DFT results

Task: estimate the r2SCAN result for InAuLa2 (P4/mmm).
Answer: D_calc 8.49 g cm⁻³, cohesive energy 4.15 eV atom⁻¹ and DOS at the Fermi level 0.83 per eV per atom

Q: What does an optimally tuned hybrid (PBE-based) give for (NH4)2B4O7·H2O (Cc)?
A: The offset of the lowest direct gap above the band gap, calculated with the optimally tuned hybrid is 0.00 eV, the optimally tuned αSR is 37.6 % and the spread of the Wannier function used for tuning is 0.85 Å².